First-principles data

| Compound | Symmetry | Theory | Remark | Magnetic moment per formula unit [μB] |
|---|---|---|---|---|
| tetragonal Hf3VN4 | P4/mmm, tetragonal | DFT (r2SCAN) | another spin order may be lower | 2.22 |